Simulation summary

[r2SCAN+rVV10] BaI2 (space group P-62m): unit cell volume = 373.0 Å³, number of atoms in the cell = 9